r²SCAN+rVV10 run on (20-1) C8H4O4Sn surface in C2, H (out of HC) termination above HO (out of HCO), C, C (out of HCO), C (out of HC) and C finished: displacement of surface hydrogen atoms away from the middle of the slab = -0.03 Å
DFT-r2SCAN run on (10-14) LaSb5O12 surface in R-3m, a half layer of Sb termination above SbO finished: displacement of surface antimony atoms away from the middle of the slab = -0.45 Å
DFT-r2SCAN run on (101) PtS-type PtO surface, O termination above 2 Pt finished: displacement of surface oxygen atoms away from the middle of the slab = -0.05 Å
r²SCAN+rVV10 run on (0001) Hf2AsSe2 surface in R-3m, Se termination above Hf finished: displacement of surface selenium atoms away from the middle of the slab = 0.01 Å